| Compound | Symmetry | Theory | Remark | Result |
|---|---|---|---|---|
| YMgScZrO6 | R3 | r2SCAN meta-GGA | - | unit cell volume (hexagonal axes) 366.3 Å³; number of atoms in the cell 30; volume per atom 12.21 Å³ |
| orthorhombic SrSO | Imm2 | MACE-MPA-0 (machine-learned potential) | doubtful: it relaxed to a cell whose proportions differ from the given one's by over 8% | unit cell volume (6 atoms) 131.2 Å³ |